DFT results

compound; space group; theory; result
MnNi2Pt8; C2/m; r²SCAN; "density of states at the Fermi energy including spin-orbit interaction 0.86 per eV per atom; cohesive energy with SOC 5.07 eV per atom"
Ba8AgAu4; C2/m; r²SCAN; density of states at the Fermi energy including spin-orbit interaction 0.90 per eV per atom
La7CoPt4; Cm; r²SCAN; "density of states at the Fermi energy including spin-orbit interaction 0.71 per eV per atom; cohesive energy with SOC 5.17 eV per atom"
WRh6Pt; C2/m; r²SCAN; "density of states at the Fermi energy including spin-orbit interaction 1.17 per eV per atom; cohesive energy with SOC 5.68 eV per atom"
LaPd4In2Sn; R-3m; r²SCAN; density of states at the Fermi energy including spin-orbit interaction 0.49 per eV per atom
Sr3LaAu4; Im-3m; r²SCAN; density of states at the Fermi energy including spin-orbit interaction 0.70 per eV per atom
Mg2IrIn; P63/mmc; r²SCAN; density of states at the Fermi energy including spin-orbit interaction 0.41 per eV per atom
Pt3AlB; R-3c; r²SCAN; "density of states at the Fermi energy including spin-orbit interaction 0.15 per eV per atom; cohesive energy with SOC 5.63 eV per atom"
RhIr2Al3; P4/mmm; r²SCAN; "density of states at the Fermi energy including spin-orbit interaction 0.21 per eV per atom; cohesive energy with SOC 5.86 eV per atom"
Sr2Pt2Ga; Immm; r²SCAN; density of states at the Fermi energy including spin-orbit interaction 0.36 per eV per atom
BiSc4Te3; I4/mmm; r2SCAN+rVV10; density of states at the Fermi energy including spin-orbit interaction 0.62 per eV per atom
Hf3Ni2Rh; Cmmm; r²SCAN; "density of states at the Fermi energy including spin-orbit interaction 0.62 per eV per atom; cohesive energy with SOC 5.97 eV per atom"
Hf2Ni3Sn2; R3m; r²SCAN; density of states at the Fermi energy including spin-orbit interaction 0.40 per eV per atom
Ba8Pt5; Amm2; r²SCAN; density of states at the Fermi energy including spin-orbit interaction 0.47 per eV per atom
Ba2Pd3Au; R-3m; r²SCAN; density of states at the Fermi energy including spin-orbit interaction 0.58 per eV per atom
Zr2CrPt; P4/mmm; r²SCAN; "density of states at the Fermi energy including spin-orbit interaction 0.75 per eV per atom; cohesive energy with SOC 5.39 eV per atom"
Ca5Ag2Sb; I4/mcm; r²SCAN; density of states at the Fermi energy including spin-orbit interaction 0.49 per eV per atom
Ba5RhAu2; Pbam; r²SCAN; density of states at the Fermi energy including spin-orbit interaction 0.74 per eV per atom
Hf6VAs2; P-62m; r²SCAN; density of states at the Fermi energy including spin-orbit interaction 0.69 per eV per atom
Ti4V2Sn3C3; C2/c; r²SCAN; density of states at the Fermi energy including spin-orbit interaction 0.57 per eV per atom
Sr2In2Sn; C2/m; r²SCAN; density of states at the Fermi energy including spin-orbit interaction 0.28 per eV per atom
Cr5Te6Se2; C2/m; r²SCAN; density of states at the Fermi energy including spin-orbit interaction 0.28 per eV per atom
LaIrCuGa2; P4/nmm; r²SCAN; density of states at the Fermi energy including spin-orbit interaction 0.49 per eV per atom
BaLaPd4Sn2; P-6m2; r²SCAN; density of states at the Fermi energy including spin-orbit interaction 0.62 per eV per atom
SrAu3In6; P21/m; r²SCAN; density of states at the Fermi energy including spin-orbit interaction 0.40 per eV per atom
La4Pt3Te; P63/mmc; r²SCAN; density of states at the Fermi energy including spin-orbit interaction 0.18 per eV per atom
HfZrCSb; P-3m1; r²SCAN; density of states at the Fermi energy including spin-orbit interaction 0.46 per eV per atom
Pd8In2Bi; C2/m; r²SCAN; density of states at the Fermi energy including spin-orbit interaction 0.48 per eV per atom
V3W4Mo; P4/mmm; r²SCAN; density of states at the Fermi energy including spin-orbit interaction 0.53 per eV per atom
CaHg2; P6/mmm; r²SCAN; density of states at the Fermi energy including spin-orbit interaction 0.41 per eV per atom
Sr2Zn4GaSn3; P-4m2; r²SCAN; density of states at the Fermi energy including spin-orbit interaction 0.24 per eV per atom
Ra2CaOsO6; Fm-3m; r²SCAN; density of states at the Fermi energy including spin-orbit interaction 0.41 per eV per atom